Computed values

| crystal | space group | method | Ta-site bond length averaged over the 6 nearest neighbours [angstrom] |
|---|---|---|---|
| TaSeS | P2/m | r2SCAN+rVV10 | 2.530 |